Calculated properties

Q: What does MS2 give for Sn2Ge6Se6TeS [#44]?
A: The calculated band-gap energy is 0.45 eV.

Q: What does r2SCAN give for SrZnOS [P63mc]?
A: The powder SHG coefficient is 1.78 pm/V, the maximum SHG coefficient d for parallel pump and harmonic polarizations is 4.07 pm/V and the Miller's rule coefficient Δ is 0.046 pm/V.

Q: What does HSE06 give for In2WO3 [#14]?
A: The calculated band-gap energy is 0.00 eV.

Q: What does r2SCAN give for the inner-shell 1s electrons of C atoms in Ta4CN3 [#221] (reference: graphite, in space group 194)?
A: The binding energy below the Fermi energy is 283.20 eV, the core-level shift (CLS) is -1.20 eV, the initial-state shift is -0.04 eV and the relaxation contribution to the binding energy shift is -1.16 eV.

Task: estimate the r2SCAN+rVV10 shifted to the HSE06 gap result for C10H10N4O8U [#2].
Answer: zero-frequency electronic refractive index 1.73, ion-clamped dielectric constant 3.00, n(589 nm) 1.77, static electronic birefringence 0.255, birefringence Δn at 589 nm 0.283 and Abbe number 30

Task: estimate the r2SCAN+rVV10 result for MnNi6As [#225].
Answer: shear elastic modulus 90 GPa and Young modulus 234 GPa

Task: estimate the r2SCAN with spin–orbit coupling result for hole transport in Pt2CdZn [#123] (remark: The undoped crystal's own electrons and holes change the coefficient by 10 μV/K or more up to 10²¹ per cm³ at 300 K, up to 10²¹ at 600 K and up to 10²¹ at 900 K, and the second set's often at heavier doping and lower temperature too. Those values hang on the overlap, and on giving electrons and holes the same relaxation time).
Answer: Seebeck coefficient S at T = 900 K and doping concentration 1e+18 cm⁻³ 0 uV/K, Seebeck coefficient S at T = 900 K and doping concentration 1e+19 cm⁻³ 0 uV/K, Seebeck coefficient S at T = 900 K and doping concentration 1e+20 cm⁻³ 0 uV/K and Seebeck coefficient S at T = 900 K and doping concentration 1e+21 cm⁻³ 0 uV/K

Q: What does r2SCAN shifted to the HSE06 gap with spin–orbit coupling give for Rb3AcBi2S6 [#12]?
A: The zero-frequency electronic refractive index is 2.54, the ion-clamped dielectric constant is 6.48, the n(589 nm) is 2.87, the static electronic birefringence is 0.197, the birefringence Δn at 589 nm is 0.315 and the lowest photon energy with direct absorption coefficient α_dir ≥ 1 μm⁻¹ is 2.55 eV.

Task: estimate the AMSET without the carriers' screening of phonons (r2SCAN's bands fitted to HSE06's, with spin-orbit coupling) result for PbSn2GeTe4 [#8] (temperature: 600, bands: hse06, carriers: electrons, doping: 19).
Answer: Seebeck coefficient calculated with AMSET at 600 K and an electron concentration of 10¹⁹ cm⁻³ -272 uV/K, n-type PF_max at 600 K calculated with AMSET 32.2 μW/(cm K²), AMSET power factor at 600 K and optimal electron doping along the most favourable axis 36.3 μW/(cm K²), n-type power factor anisotropy at 600 K (AMSET, best-axis peak over worst-axis value at the same doping) 1.2 and maximum n-type thermoelectric figure of merit at 600 K for an assumed κ_L 1.07

Task: estimate the r2SCAN+rVV10 result for Rh (001) in contact with Al2O3 (01−12) (corundum structure) (remark: this method failed a lab check: a work of adhesion's change between two substrates).
Answer: work of separation (WoS) 1.81 J/m^2, work of adhesion W_ad (at most 2γ_metal) 1.81 J/m^2 and Young's contact angle 114 degrees

Q: What does r2SCAN give for BaCoNiGe2 [I-4m2]?
A: The 4s-projected electron count per Ge site in the occupied bands is 1.6, the band center ε_4s − E_F of occupied Ge states is -8.82 eV, the 4p-projected electron count per Ge site in the occupied bands is 3.3 and the band center ε_4p − E_F of occupied Ge states is -2.92 eV.

Q: What does r2SCAN give for Bi3(TeO6)(BO3) [#173] (calculated at 300 K)?
A: The median phonon mean free path for heat conduction is 38 nm, the median velocity of the phonons responsible for heat conduction is 2.0 km s⁻¹ and the thermal-conductivity-weighted median phonon lifetime is 15 ps.